Computed values

r2SCAN run on tetragonal RuGdPH [P4/nmm, No. 129] finished: unit cell volume = 117.0 Å³, number of atoms in the cell = 8
PBE run on tetragonal Sc2O2Se [I4/mmm, No. 139] finished: unit cell volume = 149.6 Å³, number of formula units Z = 2
SevenNet-l3i5 (machine-learned potential) run on cubic cerium hexaboride [Pm-3m, No. 221] finished: unit cell volume (Z = 1) = 69.68 Å³, volume per atom = 9.954 Å³
PBEsol run on monoclinic Pt2SrAs2 [P21/c, No. 14] finished: unit cell volume (Z = 4) = 392.0 Å³
PET-MAD-S 1.6 (machine-learned potential) run on zinc-blende cadmium(II) telluride finished: unit cell volume = 281.6 Å³, number of atoms in the cell = 8
r²SCAN+rVV10 run on tetragonal Cd2TeS [P-4m2, No. 115] finished: unit cell volume = 118.2 Å³, number of formula units Z = 1
LDA run on InGaAl2Se6 [Cm] finished: unit cell volume = 528.6 Å³, number of formula units Z = 2
PET-OMat-S (machine-learned potential) run on monoclinic AlGa2InP4 [Pm, No. 6] finished: unit cell volume = 177.6 Å³, number of formula units Z = 1
PBEsol run on orthorhombic HfAg3NaS4 [Imm2, No. 44] finished: unit cell volume = 912.0 Å³, number of atoms in the cell = 36
HSE06 run on Pt2PdCu3 [P4/mmm] finished: unit cell volume (Z = 1) = 81.53 Å³, volume per atom = 13.59 Å³
SevenNet-l3i5+D3(BJ) (machine-learned potential) run on monoclinic NbLaCa2O6 [C2/m, No. 12] finished: unit cell volume (20 atoms) = 287.0 Å³, volume per atom = 14.35 Å³
r2SCAN run on tetragonal Ga2FeMn [P4/mmm, No. 123] finished: unit cell volume = 53.72 Å³, number of atoms in the cell = 4
PBEsol run on trigonal InBN2 [P3m1, No. 156] finished: unit cell volume = 84.57 Å³, number of formula units Z = 2
r²SCAN+rVV10 run on monoclinic PtLa6P2Se3 [C2/m, No. 12] finished: unit cell volume = 671.0 Å³, number of formula units Z = 2
rev-vdW-DF2 run on rhombohedral B2NP [R-3m, No. 166] finished: unit cell volume (hexagonal axes) = 94.52 Å³, number of formula units Z = 3, volume per atom = 7.877 Å³
rev-vdW-DF2 run on PbSnO2 [P4mm] finished: unit cell volume = 75.88 Å³, number of atoms in the cell = 4